Computed values

Compound	Symmetry	Case	Functional	Remark	Result
Zr3Am4O12	P-1, no. 2	-	DFT-HSE06	-	calculated min. direct gap 2.95 eV
TiSiO4 (titanium orthosilicate)	Pnc2, no. 30	-	DFT-PBEsol	-	m_e* 2.28 mₑ
dhcp FeH	P63/mmc	(10-13) surface	DFT-r2SCAN	-	surface energy γ 1.14 J/m²
HfMgBa2S5	Cmc21, no. 36	-	r2SCAN+rVV10 shifted to the HSE06 gap	-	static index of refraction (electronic only) 2.34; high-frequency dielectric constant 5.49; index of refraction at 589 nm 2.49; Δn(λ → ∞) 0.127; birefringence at 589 nm 0.181; direct absorption edge (α = 1 μm⁻¹) 2.66 eV
ZnCuPuP2	P3m1, no. 156	-	DFT-r2SCAN	-	shortest Cu–P distance 2.40 Å; shortest Zn–P distance 2.40 Å; shortest Pu–P distance 2.83 Å
LaPtCuGe2	P4/nmm	(101) surface	DFT-r2SCAN	-	workfunction 3.10 eV
PdCoSi	P-62m, no. 189	-	DFT-r2SCAN	-	formation energy from the elements -0.42 eV atom⁻¹
C17H14O6S	P-1, no. 2	-	r2SCAN+rVV10	-	S 3p PDOS per atom integrated over occupied states 1.5; barycentre of the filled part of the S 3p band referenced to the valence band edge E_v -7.40 eV
YCuO2(10-10)/NaHoS2(0001)	-	-	r2SCAN+rVV10	-	separation work 0.380 J/m²; minimum distance across the interface d_min 2.23 Å; potential step due to the interface dipole 0.599 eV
Na2CsP	Pmmn, no. 59	-	r2SCAN+rVV10 shifted to the HSE06 gap	-	calculated onset energy in excess of the band gap E_g 0.27 eV; direct absorption edge (α = 10 μm⁻¹) 2.15 eV; direct absorption coefficient at 589 nm 9.3 per μm; ideal solar cell efficiency η (thickness L = 0.5 μm, direct absorption) 25.3 %
CoBiBa2O5	Pna21, no. 33	-	r2SCAN+U	-	calculated min. direct gap 2.06 eV
GaPtSr2N	P21/m, no. 11	-	DFT-r2SCAN	-	elastic stiffness constant C44 18.5 GPa; elastic stiffness constant C55 27.3 GPa; elastic stiffness constant C66 20.5 GPa; elastic stiffness constant C15 0.3 GPa; elastic stiffness constant C25 3.1 GPa; elastic stiffness constant C35 16.4 GPa
Ni2Mo	Fd-3m, no. 227	in the NbNi2 lattice	DFT-r2SCAN	-	average nearest-neighbor distance 2.517 Å; ⟨d⟩ from the Mo site to its 16 NNs 2.822 Å
Ta2WV2C5	R3m, no. 160	neutral antisite W on the Ta sublattice (site 1 of 2), periodic cell with 40 atoms	r2SCAN+rVV10	doubtful: the cells may differ in a second way, such as a distortion that only some of them made, so their differences needn't come from the stated change	density of electronic states g(E) within roughly 0.4 eV on either side of the Fermi level 0.437 states/eV per atom
Ag4Ba3As4	Immm, no. 71	-	r2SCAN+rVV10	-	lightness (L*) 71; a* value -4; b* -3; chroma (C*_ab) 5
La3Mg3IrIn2	P-62m	-	DFT-r2SCAN	-	electric field gradient (EFG) V_zz at lanthanum nuclei 10.9 ×10²¹ V/m²; La-site field-gradient asymmetry parameter 0.32; La quadrupolar coupling magnitude 54.4 MHz; highest nuclear quadrupole resonance frequency of lanthanum 11.5 MHz; electric field gradient (EFG) V_zz at magnesium nuclei 0.27 ×10²¹ V/m²